First-principles data

Task: estimate the r2SCAN result for neodymium aluminum zirconium nitride (Nd₁₂Al₃Zr₂N₁₂) (P3̄m1).
Answer: volume of the unit cell 1005 Å³ and number of atoms in the cell 58

Q: What does r²SCAN+D3(BJ)-ATM give for intermetallic Sr₂MgBi₂ (Cmc2₁)?
A: The unit cell volume is 705.2 Å³ and the number of atoms in the cell is 20.

Q: What does PET-OMat-S (machine-learned potential) give for vanadium tungsten oxide (VWO₅) (I4mm)?
A: The volume of the conventional unit cell (Z = 2) is 245.3 Å³.

Task: estimate the SevenNet-l3i5 (machine-learned potential) result for intermetallic V₃Ni (Pm3̄n).
Answer: unit-cell volume (Z = 2) 102.7 Å³ and volume per atom 12.84 Å³